Calculations on C₂₆H₁₈Se₂ (P1̄, No. 2) (at 2 GPa) with r2SCAN+D3(BJ) yield a longest Se–neighbour distance in the first coordination sphere of 1.927 Å and a volume strain εV of -11.17 %. With r2SCAN+rVV10, we obtain for Cs₁₀Te₄S (I4/m, No. 87) a mean atoms-in-molecules (AIM) charge on Cs of 0.74 e, a mean atoms-in-molecules (AIM) charge on Te of -1.47 e and a mean atoms-in-molecules (AIM) charge on S of -1.52 e. With r2SCAN+U, we obtain for Co₂(SeO₃)F₂ (Pnma, No. 62) (at 300 K) a 3rd-order/2nd-order force ratio in percent for thermal displacements with classical statistics of 17, a percentage share of four-phonon interactions in the scattering of heat-conducting phonons of 5 and a percentage of κ_lat carried by phonon coherences of 10. Calculations on a (100) film of Ba2Cu2O3 (about 13 Å thick (on the ordered crystal's own axes), with Sr for the outermost Ba) with r2SCAN yield an E_vac − E_VBM of 3.92 eV. With r2SCAN+U, we obtain for MgCd₂NpO₆ (P2₁/c, No. 14) a distance to the convex hull of 0.0 meV per atom and a crystal density of 7.85 g/cm3. With r2SCAN, we obtain for LiLa₂TaO₆ (P2₁/c, No. 14) (at 300 K) an a-axis lattice thermal conductivity of a single 100 nm grain of 1.9 W/m-K, a lattice contribution to the thermal conductivity along b within one grain of size 100 nm of 1.5 W/m-K and a lattice thermal conductivity along the c axis within a single 100 nm grain of 1.9 W/m-K. Calculations on a V_C center in 10H-silicon carbide (P3m1, No. 156) (site 1a at 0 0 0.48) with HSE06 yield a (+1/+2) defect level above the top of the valence band of 1.69 eV, a (+1/+2) defect level below the bottom of the conduction band of 1.21 eV, a (0/+1) defect level below the bottom of the conduction band of 1.01 eV, a (-1/0) defect level above the top of the valence band of 2.83 eV, a (-1/0) defect level below the bottom of the conduction band of 0.07 eV and a (-2/-1) defect level above the top of the valence band of 2.85 eV. With r2SCAN, we obtain for BaNiZrS₃ (Cmcm, No. 63) a reflection dip wavelength λ_dip of 400 nm and a reflectivity at the dip of 23 %. Calculations on Ba₂Mg₁₅Zn₂ (R3̄m, No. 166) with r2SCAN yield a reflectivity at 450 nm of 77 %, a reflectivity at 550 nm of 77 %, a reflectivity at 633 nm of 78 % and a reflectivity at 650 nm of 78 %. Calculations on SrScIO6 (P312) with r2SCAN yield a cell volume per atom of 14.5 Å³/atom. With r2SCAN, we obtain for YbCo₂Al₈ (Pbam, No. 55) a Re εr at 633 nm wavelength of 4.7 and an imaginary dielectric function ε2(633 nm) of 26. With r2SCAN with HSE06 band edges, we obtain for an As_S center in sodium thioarsenite (P2₁3, No. 198) (in the growth that favours it most) a formation energy (charge +3, Fermi level at VBM) of -0.28 eV, a formation energy (charge +2, Fermi level at VBM) of -0.23 eV, a formation energy (charge +1, Fermi level at VBM) of 0.23 eV, a formation energy (charge 0, Fermi level at VBM) of 1.54 eV and a formation energy (charge -1, Fermi level at VBM) of 3.14 eV. Calculations on NbCoZn (P6̄2m, No. 189) with r2SCAN yield a closest Co–Zn contact distance of 2.43 Å and a closest Nb–Co contact distance of 2.62 Å. With r2SCAN, we obtain for La₂IrPdAg (P4/nmm, No. 129) a maximum ρλ over the transport axes of 46.3 ×10⁻¹⁶ Ω m². With r2SCAN+rVV10, we obtain for AcTeI (Pmmn, No. 59) a distance to the convex hull of 96 meV per atom, a cohesive energy per atom of 4.39 eV/atom, a crystal density of 5.78 g/cm3 and a heat of formation with spin-orbit effects included of -1.778 eV/atom. With r2SCAN, we obtain for Sc2Ir5Sn (Pbam) an electronic DOS at the Fermi energy of 0.40 per eV per atom.